With the relaxation of a second structure type (r2SCAN), we obtain for zirconium nickel tin half-Heusler an uncorrected DFT energy gap in the ZrBeSi structure type of 0.00 eV.